Within r2SCAN, L12 PdNi3 is found to have a magnetic moment of 2.76 μB/formula unit.